Calculated properties

CoAuSn$_{4}$ (P4/mmm) by PET-OMat-S (machine-learned potential) => volume of the unit cell (6 atoms) 137.3 Å³